First-principles data

Q: What does r2SCAN give for cubic MgMnCr4Se8 [F-43m, No. 216]?
A: The net magnetic moment μ is 1.2 μB/atom.

Q: What does r²SCAN with spin–orbit coupling give for hole-type charge carriers in orthorhombic ordered Hg0.5Zn0.5Te [Pmn2_1, No. 31] (remark: The undoped crystal's own electrons and holes change the coefficient by 10 μV/K or more up to 10¹⁸ per cm³ at 600 K and up to 10¹⁹ at 900 K, and the second set's often at heavier doping and lower temperature too. Those values, of which some even have their sign reversed, hang on the gap, and on giving electrons and holes the same relaxation time. r2SCAN usually makes a gap too narrow. HSE06 gives these bands a gap of 0.72 eV)?
A: The max. power factor/τ (Seebeck magnitude ≥ 100 μV/K, T = 300 K) is 2.6 ×10¹⁰ W/(m K² s) and the max. power factor/τ (Seebeck magnitude ≥ 100 μV/K, T = 600 K) is 11 ×10¹⁰ W/(m K² s).

Q: What does r2SCAN give for V4W2C3As3 [C2/c]?
A: The bulk resistivity times mean free path along the axis where the product is largest is 15.3 ×10⁻¹⁶ Ω m².

Q: What does r2SCAN give for monoclinic Fe2CoRuSb8 [P2/m, No. 10]?
A: The mean Bader charge on iron atoms is 0.06 e, the mean Bader charge on cobalt atoms is -0.11 e, the mean Bader charge on ruthenium atoms is -0.40 e and the mean Bader charge on antimony atoms is 0.05 e.